With PBEsol, we obtain for MgAl3 (Pm-3m) a unit cell volume (Z = 1) of 69.50 Å³.